DFT results

FeSbAs in Pmn2$_1$, orthorhombic; r2SCAN; magnetic moment per formula unit: 0.00 μB
Ti2WO6 in P-31m; r²SCAN+U; magnetic moment per formula unit: 2.00 μB
CoTi2O5 in Cmcm; r2SCAN; magnetic moment per formula unit: 0.00 μB
NaF2 in I4/mmm; PBE; magnetic moment per formula unit: 0.00 μB
Hf3VO8 in Pmm2; LDA (remark: another spin order may be lower); magnetic moment per formula unit: 1.00 μB
Mg$_6$ZnC$_3$ in Ia$\bar{3}$, cubic; r2SCAN; magnetic moment per formula unit: 0.00 μB
Ta5GaSi3 in Pnma; r2SCAN; magnetic moment per formula unit: 0.00 μB
Ta$_{16}$W$_{16}$O$_{87}$Te in R3m, rhombohedral; r²SCAN+rVV10; magnetic moment per formula unit: 0.00 μB